Calculated properties

YMn3Hf3Ge6 (P6mm) / DFT-PBEsol / unit cell volume (Z = 1) 221.3 Å³ / volume per atom 17.02 Å³
tetragonal Ti3Si (No. 86) / DFT-PBEsol / cell volume 506.8 Å³ / number of atoms in the cell 32 / volume per atom 15.84 Å³
rhombohedral Si19Te8 (No. 161) / DFT-r2SCAN / unit cell volume (hexagonal axes, Z = 6) 3520 Å³ / volume per atom 21.73 Å³
trigonal SnPt4S3Se7 (No. 156) / GFN1-xTB (tight binding) / conventional cell volume (Z = 1) 269.2 Å³
tetragonal W5MoNi2 (No. 115) / EAM (force field) / volume of the unit cell 123.8 Å³ / number of formula units Z 1
tetragonal ordered PbZr0.5Ti0.5O3 (No. 99) / PBE+U / unit-cell volume 142.3 Å³ / number of atoms in the cell 10
cubic FeSi (No. 221) / AM05 / unit cell volume 20.29 Å³ / number of atoms in the cell 2
L12 Ni3Ge / MACE-MPA-0 (machine-learned potential) / conventional cell volume 45.74 Å³ / number of atoms in the cell 4 / volume per atom 11.43 Å³
cubic Sc31TaAg32 (No. 229) / DFT-PBEsol / cell volume 2467 Å³ / number of formula units Z 2 / volume per atom 19.27 Å³
rhombohedral Zr3NbFe8 (No. 160) / DFT-r2SCAN / unit cell volume (hexagonal axes, Z = 3) 525.2 Å³
CaLa2AlBr3 (P4/mmm) / r²SCAN+rVV10 / conventional cell volume 229.1 Å³ / number of atoms in the cell 7 / volume per atom 32.73 Å³
WP (P-6m2) / DFT-r2SCAN / volume of the unit cell (Z = 1) 28.92 Å³
KCl / DFT-PBEsol / conventional cell volume 244.0 Å³ / number of formula units Z 4
rhombohedral Al3B2NAs4 (No. 160) / MACE-MPA-0 (machine-learned potential) / cell volume V (hexagonal axes) 501.4 Å³ / number of formula units Z 3
LaPd2Sb2 (P4/nmm) / DFT-PBE / unit cell volume 233.0 Å³ / number of atoms in the cell 10
orthorhombic LaNi (No. 63) / DFT-HSE06 / conventional cell volume 183.6 Å³ / number of atoms in the cell 8 / volume per atom 22.95 Å³
tetragonal ScAuPb5 (No. 123) / DFT-r2SCAN / unit cell volume 197.2 Å³ / number of atoms in the cell 7
hexagonal RbKBa6 (No. 187) / DFT-r2SCAN / cell volume V 567.3 Å³ / number of formula units Z 1
orthorhombic La2Ni2Tl (No. 55) / DFT-PBE / volume of the unit cell (20 atoms) 466.6 Å³
tetragonal ZrPtZn5 (No. 123) / DFT-r2SCAN / volume of the unit cell 116.5 Å³ / number of formula units Z 1 / volume per atom 16.65 Å³
monoclinic ordered LiGaSe1.5S0.5 (No. 5) / DFT-PBEsol / volume of the unit cell 359.2 Å³ / number of atoms in the cell 16
triclinic ordered Ca7Sn0.5Ge8.5O24 (No. 1) / DFT-r2SCAN / volume of the unit cell 979.2 Å³ / number of atoms in the cell 80
Na3ICl2 (C2/c) / SevenNet-0 (machine-learned potential) / conventional cell volume 647.3 Å³ / number of formula units Z 4
rhombohedral Mg2ZnRuO6 (No. 146) / DFT-r2SCAN / unit cell volume (hexagonal axes, Z = 3) 311.1 Å³
TiGe2O6 (P42/mnm) / DFT-r2SCAN / cell volume V 174.4 Å³ / number of formula units Z 2
Au / DFT-PBE / cell volume 72.74 Å³ / number of atoms in the cell 4 / volume per atom 18.18 Å³
orthorhombic HfTiGe2Si2 (No. 22) / PET-MAD-S 1.6 (machine-learned potential) / unit cell volume 382.6 Å³ / number of formula units Z 4
TiAgCu4 (F-43m) / DFT-r2SCAN / unit cell volume 315.8 Å³ / number of formula units Z 4 / volume per atom 13.16 Å³
Hf2Co2Cu (P4/mbm) / DFT-PBEsol / volume of the conventional unit cell 147.2 Å³ / number of atoms in the cell 10
orthorhombic Ta2VPt (No. 40) / DFT-PBEsol / cell volume V 253.4 Å³ / number of atoms in the cell 16
zinc-blende MnTe / PET-OMat-S (machine-learned potential) / volume of the conventional unit cell 260.0 Å³ / number of atoms in the cell 8
trigonal Hg2B (No. 164) / DFT-HSE06 / unit-cell volume 112.6 Å³ / number of atoms in the cell 6